AgAuCr2Se4 (#187) was studied in r2SCAN and PBEsol+U, where its electronic permittivity equals 11.4, its ionic permittivity equals 0.99, its refractive index equals 3.38, its birefringence equals 0.037, its reflectance below the gap equals 0.295 and its electronic polarisability equals 33.6 Å³ per formula unit.

ScPSe2S2 (#2) was studied in r2SCAN and r2SCAN+rVV10, where its electronic permittivity equals 6.09, its ionic permittivity equals 3.14, its refractive index equals 2.47, its birefringence equals 0.487, its reflectance below the gap equals 0.179 and its electronic polarisability equals 21.6 Å³ per formula unit.

Within r²SCAN, SrCaZnF6 (#163) is found to have an electronic permittivity of 2.10, an ionic permittivity of 6.28, a refractive index of 1.45, a birefringence of 0.027, a reflectance below the gap of 0.033 and an electronic polarisability of 8.89 Å³ per formula unit.

CaTa2O6 (#162) was studied in HSE, where its electronic permittivity equals 3.74, its refractive index equals 1.94, its birefringence equals 0.298, its reflectance below the gap equals 0.102 and its electronic polarisability equals 13.6 Å³ per formula unit.